Calculations on TaSbO₄ (C2/c, monoclinic) with r2SCAN+D4 yield a Sb s character of the valence band edge of 22 %.